Computed values

With r2SCAN, we obtain for Sc2MnNiAu8 (I4/mmm, #139) a lowest zone-centre optic mode frequency (negative when imaginary) of 33.02 1/cm.

Calculations on Li2BeF4 (R-3, #148) with r2SCAN yield an average net Bader charge per Li atom of 0.91 e, an average net Bader charge per Be atom of 1.78 e and an average net Bader charge per F atom of -0.90 e.

With PBEsol, we obtain for the (110) surface plane of SrAuAs (I41md, #109) (6.2-Å-thick slab) a surface ionization potential of 3.75 eV.

With r²SCAN+rVV10, we obtain for SnGeSeS (P21/m, #11) a modulus of rigidity of 20 GPa and a Young's modulus of 48 GPa.